First-principles data

crystal & space group & case & theory & remark & result & experiment \\
\hline
TaNiSb$_{2}$ & #62 & - & r²SCAN & - & formation energy from the elements -0.09 eV per atom & - \\
PtNiC$_{6}$N$_{6}$ & #225 & neutral nitrogen vacancy, simulation box of 28 atoms & PBEsol+DMFT & - & max. long-lived d moment (PM state) 1.804 μ_B; largest instantaneous d-shell moment m$_{inst}$ 1.879 μ_B & - \\
SrYCuS$_{3}$ & #63 & - & r²SCAN & - & electron m* (∥ a) 0.39 m_e; m$_{e}$* along b 0.93 m_e; m$_{e}$* along c 1.1 m_e & - \\
tellurium (Te) & #148 & copper interstitial defect & DD-RSH-CAM & - & (+/−) level relative to the valence band maximum 0.47 eV; (+/−) level's depth below the conduction band minimum 0.23 eV & - \\
Li$_{2}$MgBr$_{4}$ & #65 & - & r²SCAN & - & B/G 1.57; speed of longitudinal sound waves 3.40 km s⁻¹; sound velocity v$_{T}$ (shear mode) 2.00 km s⁻¹; Debye velocity 2.21 km s⁻¹; T$_{D}$ 229 K; κ$_{L}$,min 0.50 W m-1 K-1 & - \\
LaSc$_{3}$Zn$_{2}$ & #123 & - & r²SCAN & - & slope of ln(magnetic moment) vs. ln(volume) -0.80; bulk modulus 56.7 GPa & - \\
tetragonal Ag2CuTaTe4 & P-42m & - & r²SCAN+SOC & - & thermoelectric power of the undoped crystal at 600 K 410 μV/K; thermoelectric power of the undoped crystal at 900 K 315 μV/K & - \\
P-6m2 WC(10-10) on P4/nmm BaHI(001) & - & - & r²SCAN+rVV10 & - & shortest film–substrate distance 3.39 Å; interface dipole barrier 0.296 eV & - \\
CrCo$_{5}$Al$_{6}$ & #65 & - & r²SCAN & - & 3d-projected electron count per Cr site in the occupied bands 5.2; chromium 3d band centre (filled states only, Fermi level at zero) -2.53 eV; 3d-projected electron count per Co site in the occupied bands 8.1; cobalt 3d band centre (filled states only, Fermi level at zero) -2.04 eV; 3p-projected electron count per Al site in the occupied bands 2.3; aluminum 3p band centre (filled states only, Fermi level at zero) -4.32 eV & - \\
film of actinium dihydride (111) (Fm$\bar{3}$m) on Cu$_{2}$MgSiS$_{4}$(010) (Pmn2$_{1}$) & - & - & r²SCAN+rVV10 & this method failed a lab check: work of separation & work of interfacial separation 0.97 J/m² & - \\
F-43m BeSe(110) on P4/nmm SnO(001), fit 2 & - & - & r²SCAN+rVV10 with HSE06 band edges & - & valence band offset E$_{v}$(BeSe) − E$_{v}$(SnO) -1.14 eV; conduction band offset E$_{c}$(BeSe) − E$_{c}$(SnO) 1.95 eV & - \\
Y3Ir4Sn4 & Immm & - & r²SCAN & - & V/N 21.6 Å^3/atom & - \\
cinnabar HgTe & P3121 & - & r²SCAN+rVV10 & - & K$_{0}$ 27 GPa & HgTe (zincblende, F-43m): bulk modulus = 42.3 GPa \\
Cs$_{4}$BiFeO$_{6}$ & #38 & - & r²SCAN+U & - & formation energy from the elements -1.53 eV per atom & - \\
Rb$_{2}$TcBr$_{4}$Cl$_{2}$ & #139 & - & r²SCAN+rVV10 & - & ΔE$_{hull}$ 4 meV per atom; E$_{coh}$ 3.33 eV per atom; crystallographic density D$_{x}$ 4.08 g/cm^3 & - \\
Ba$_{2}$GeSe$_{4}$ & #11 & - & r²SCAN+rVV10 & - & shear modulus G 15.8 GPa; E 40.5 GPa; Poisson coefficient 0.29; crystallographic density D$_{x}$ 5.13 g/cm^3; bulk modulus 30.5 GPa; A^U 1.8 & - \\